{"formula": "3R-Lu2CCl2", "xc": "HSE06+D3", "cell volume V (hexagonal axes, 15 atoms) [Å³]": 295.4}
{"formula": "GaSb", "xc": "PBE", "conventional cell volume (8 atoms) [Å³]": 242.2, "volume per atom [Å³]": 30.28}
{"formula": "GaCl", "sg": "C2/m", "xc": "rVV10", "remark": "doubtful: it relaxed to a cell whose proportions differ from the given one's by over 8%", "volume of the conventional unit cell (Z = 4) [Å³]": 218.8, "volume per atom [Å³]": 27.35}
{"formula": "orthorhombic VTaSe5", "sg": "#25", "xc": "PBE", "volume of the conventional unit cell [Å³]": 483.3, "number of formula units Z": 2, "volume per atom [Å³]": 34.52}
{"formula": "trigonal Pt2HfS2Se4", "sg": "#156", "xc": "HSE06+D3", "unit cell volume (Z = 1) [Å³]": 196.8}
{"formula": "BaRhAl9", "sg": "P63/mmc", "xc": "r²SCAN", "volume of the conventional unit cell (Z = 2) [Å³]": 416.0, "volume per atom [Å³]": 18.91}
{"formula": "Cr2S3", "sg": "R-3c", "xc": "LC-ωPBE", "unit cell volume (hexagonal axes) [Å³]": 500.0, "number of atoms in the cell": 30, "volume per atom [Å³]": 16.67}
{"formula": "rhombohedral PbMgF6", "sg": "#148", "xc": "PBEsol", "conventional cell volume (hexagonal axes, 24 atoms) [Å³]": 343.9}